Mg3PN [No. 167] / r²SCAN / phosphorus 3p occupation number per atom: 5.0 / occupied P 3p band centre relative to the VBM: -2.11 eV / nitrogen 2p occupation number per atom: 5.1 / occupied N 2p band centre relative to the VBM: -2.85 eV
strontium indium gallium oxide (Sr2InGaO5) [No. 36] / r²SCAN / indium 5s occupation number per atom: 0.6 / occupied In 5s band centre relative to the VBM: -4.43 eV / indium 5p occupation number per atom: 0.7 / occupied In 5p band centre relative to the VBM: -2.56 eV / gallium 4s occupation number per atom: 0.5 / occupied Ga 4s band centre relative to the VBM: -5.38 eV
Pd(NO3)2·2H2O [No. 14] / r2SCAN+rVV10 / oxygen 2p occupation number per atom: 4.6 / occupied O 2p band centre relative to the VBM: -4.61 eV
H-type La2Si2O7 / r²SCAN / oxygen 2p occupation number per atom: 5.0 / occupied O 2p band centre relative to the VBM: -2.29 eV
Y-Rh-Sn compound YRh2Sn [No. 123] / r²SCAN / tin 5p occupation number per atom: 2.7 / occupied Sn 5p band center relative to the Fermi level: -3.89 eV
strontium nickel platinum germanide (Sr2Ni3PtGe4) [No. 115] / r²SCAN / nickel 3d occupation number per atom: 8.9 / occupied Ni 3d band center relative to the Fermi level: -1.88 eV / platinum 5d occupation number per atom: 9.0 / occupied Pt 5d band center relative to the Fermi level: -3.92 eV / germanium 4s occupation number per atom: 1.6 / occupied Ge 4s band center relative to the Fermi level: -8.82 eV
Y-Pt-In compound YPtIn4 [No. 63] / r²SCAN / yttrium 4d occupation number per atom: 2.0 / occupied Y 4d band center relative to the Fermi level: -2.48 eV / platinum 5d occupation number per atom: 9.0 / occupied Pt 5d band center relative to the Fermi level: -3.87 eV / indium 5s occupation number per atom: 1.1 / occupied In 5s band center relative to the Fermi level: -6.02 eV
titanium niobium gallium nitride (Ti3NbGa2N2) [No. 156] / r²SCAN / titanium 3d occupation number per atom: 2.7 / occupied Ti 3d band center relative to the Fermi level: -2.73 eV / niobium 4d occupation number per atom: 3.9 / occupied Nb 4d band center relative to the Fermi level: -3.22 eV / gallium 4s occupation number per atom: 1.2 / occupied Ga 4s band center relative to the Fermi level: -6.50 eV
Ba-Sr-Zn-Ga compound BaSrZn2Ga2 [No. 164] / r²SCAN / gallium 4p occupation number per atom: 3.3 / occupied Ga 4p band center relative to the Fermi level: -1.43 eV
Sr-In-Sn compound SrIn2Sn3 [No. 15] / r²SCAN / tin 5p occupation number per atom: 2.6 / occupied Sn 5p band center relative to the Fermi level: -2.70 eV
Pt8Ge2B [No. 12] / r²SCAN / boron 2p occupation number per atom: 2.5 / occupied B 2p band center relative to the Fermi level: -5.42 eV
MgZnPdO4 [Imma] / r²SCAN / zinc 3d occupation number per atom: 9.9 / occupied Zn 3d band centre relative to the VBM: -4.80 eV / palladium 4d occupation number per atom: 7.9 / occupied Pd 4d band centre relative to the VBM: -3.92 eV / oxygen 2p occupation number per atom: 5.1 / occupied O 2p band centre relative to the VBM: -3.09 eV
Li3TlPa2Se6 [C2/m] / r2SCAN+rVV10 / thallium 6s occupation number per atom: 1.9 / occupied Tl 6s band centre relative to the VBM: -4.60 eV / thallium 6p occupation number per atom: 1.0 / protactinium 6d occupation number per atom: 2.4 / protactinium 5f occupation number per atom: 1.8 / occupied Pa 5f band centre relative to the VBM: -1.02 eV
BaSr2TeO6 [R-3] / r²SCAN / barium 5p occupation number per atom: 5.9 / occupied Ba 5p band centre relative to the VBM: -10.52 eV / tellurium 5s occupation number per atom: 0.7 / occupied Te 5s band centre relative to the VBM: -8.53 eV / tellurium 5p occupation number per atom: 1.2 / occupied Te 5p band centre relative to the VBM: -4.52 eV
Ag-Ga compound Ag2Ga3 [No. 15] / r²SCAN / silver 4d occupation number per atom: 9.7 / occupied Ag 4d band center relative to the Fermi level: -5.45 eV / gallium 4s occupation number per atom: 1.2 / occupied Ga 4s band center relative to the Fermi level: -6.25 eV / gallium 4p occupation number per atom: 2.1 / occupied Ga 4p band center relative to the Fermi level: -3.73 eV
La3O2N [Fddd] / r²SCAN / lanthanum 5d occupation number per atom: 1.6 / occupied La 5d band center relative to the Fermi level: -3.11 eV / lanthanum 4f occupation number per atom: 0.2 / occupied La 4f band center relative to the Fermi level: -2.99 eV / oxygen 2p occupation number per atom: 4.8 / occupied O 2p band center relative to the Fermi level: -5.11 eV
Ba-Ag-In compound Ba3Ag4In4 [No. 71] / r²SCAN / barium 5p occupation number per atom: 6.0 / occupied Ba 5p band center relative to the Fermi level: -13.93 eV / silver 4d occupation number per atom: 9.8 / occupied Ag 4d band center relative to the Fermi level: -4.93 eV / indium 5s occupation number per atom: 1.5 / occupied In 5s band center relative to the Fermi level: -5.25 eV
La5Ru2Sb [I4/mcm] / r²SCAN / lanthanum 5d occupation number per atom: 2.1 / occupied La 5d band center relative to the Fermi level: -1.95 eV / lanthanum 4f occupation number per atom: 0.2 / occupied La 4f band center relative to the Fermi level: -1.52 eV / ruthenium 4d occupation number per atom: 7.4 / occupied Ru 4d band center relative to the Fermi level: -1.93 eV
C14H12Fe2N2O6 [No. 14] / r2SCAN+rVV10 / carbon 2p occupation number per atom: 2.6 / occupied C 2p band centre relative to the VBM: -5.17 eV / oxygen 2p occupation number per atom: 4.4 / occupied O 2p band centre relative to the VBM: -6.21 eV
Ag-In compound AgIn4 [No. 87] / r²SCAN / silver 4d occupation number per atom: 9.8 / occupied Ag 4d band center relative to the Fermi level: -4.92 eV / indium 5s occupation number per atom: 1.3 / occupied In 5s band center relative to the Fermi level: -4.76 eV / indium 5p occupation number per atom: 1.9 / occupied In 5p band center relative to the Fermi level: -3.68 eV
TiSb2 [I4/mcm] / r²SCAN / titanium 3d occupation number per atom: 3.0 / occupied Ti 3d band center relative to the Fermi level: -1.77 eV / antimony 5s occupation number per atom: 1.7 / occupied Sb 5s band center relative to the Fermi level: -9.61 eV / antimony 5p occupation number per atom: 3.4 / occupied Sb 5p band center relative to the Fermi level: -3.35 eV
yttrium bismuth molybdenum oxide (YBiMoO6) [No. 163] / r²SCAN / molybdenum 4d occupation number per atom: 3.3 / occupied Mo 4d band centre relative to the VBM: -5.16 eV / oxygen 2p occupation number per atom: 4.9 / occupied O 2p band centre relative to the VBM: -3.18 eV
potassium thallium lanthanum chloride (K2TlLaCl6) [No. 14] / r2SCAN+rVV10 / lanthanum 4f occupation number per atom: 0.2 / occupied La 4f band centre relative to the VBM: -1.31 eV / chlorine 3p occupation number per atom: 5.6 / occupied Cl 3p band centre relative to the VBM: -1.60 eV
Li2Te2O5 [P21/c] / r2SCAN+rVV10 / tellurium 5s occupation number per atom: 1.3 / occupied Te 5s band centre relative to the VBM: -8.15 eV / tellurium 5p occupation number per atom: 1.9 / occupied Te 5p band centre relative to the VBM: -4.27 eV / oxygen 2p occupation number per atom: 5.1 / occupied O 2p band centre relative to the VBM: -2.64 eV
Y-Co-Ir-Ga compound YCoIr2Ga4 [No. 166] / r²SCAN / yttrium 4d occupation number per atom: 2.1 / occupied Y 4d band center relative to the Fermi level: -2.40 eV / cobalt 3d occupation number per atom: 7.9 / occupied Co 3d band center relative to the Fermi level: -2.10 eV / iridium 5d occupation number per atom: 8.1 / occupied Ir 5d band center relative to the Fermi level: -3.05 eV
fergusonite-type EuNbO4 / r²SCAN / europium 5d occupation number per atom: 1.1 / occupied Eu 5d band centre relative to the VBM: -3.20 eV / europium 4f occupation number per atom: 6.2 / occupied Eu 4f band centre relative to the VBM: -0.92 eV / niobium 4d occupation number per atom: 2.6 / occupied Nb 4d band centre relative to the VBM: -3.70 eV
magnesium palladium indium silicide (Mg2Pd5InSi2) [No. 127] / r²SCAN / palladium 4d occupation number per atom: 9.4 / occupied Pd 4d band center relative to the Fermi level: -3.75 eV / indium 5s occupation number per atom: 1.2 / occupied In 5s band center relative to the Fermi level: -6.48 eV / indium 5p occupation number per atom: 2.4 / occupied In 5p band center relative to the Fermi level: -3.18 eV
samarium ruthenium boride (SmRu2B2) [No. 70] / r²SCAN / samarium 5d occupation number per atom: 1.9 / occupied Sm 5d band center relative to the Fermi level: -2.58 eV / ruthenium 4d occupation number per atom: 7.2 / occupied Ru 4d band center relative to the Fermi level: -2.64 eV / boron 2p occupation number per atom: 2.3 / occupied B 2p band center relative to the Fermi level: -3.22 eV
C14H14INO [P21] / r2SCAN+rVV10 / nitrogen 2p occupation number per atom: 3.5 / occupied N 2p band centre relative to the VBM: -5.99 eV / iodine 5p occupation number per atom: 5.0 / occupied I 5p band centre relative to the VBM: -2.01 eV
Ni-Zn-Al compound Ni5Zn2Al [No. 139] / r²SCAN / nickel 3d occupation number per atom: 9.0 / occupied Ni 3d band center relative to the Fermi level: -1.86 eV / zinc 3d occupation number per atom: 10 / occupied Zn 3d band center relative to the Fermi level: -7.53 eV / aluminum 3p occupation number per atom: 2.6 / occupied Al 3p band center relative to the Fermi level: -4.19 eV
C3H8CuN2O4 [No. 14] / r2SCAN+rVV10 / nitrogen 2p occupation number per atom: 2.9 / occupied N 2p band centre relative to the VBM: -7.12 eV / hydrogen 1s occupation number per atom: 0.6 / occupied H 1s band centre relative to the VBM: -5.66 eV / copper 3d occupation number per atom: 9.3 / occupied Cu 3d band centre relative to the VBM: -2.07 eV
Y-Zn-In compound Y5ZnIn4 [No. 123] / r²SCAN / yttrium 4d occupation number per atom: 2.2 / occupied Y 4d band center relative to the Fermi level: -1.92 eV / zinc 3d occupation number per atom: 9.9 / occupied Zn 3d band center relative to the Fermi level: -7.34 eV / indium 5s occupation number per atom: 1.2 / occupied In 5s band center relative to the Fermi level: -5.86 eV